[PET-OMAD-S+D3(BJ) (machine-learned potential)] Ba2Ag2Cd2S5 (space group C2/m): unit cell volume = 490.7 Å³, number of formula units Z = 2
[r²SCAN+D3(BJ)] Ti2PS2 (space group C2/m): volume of the conventional unit cell (Z = 2) = 175.0 Å³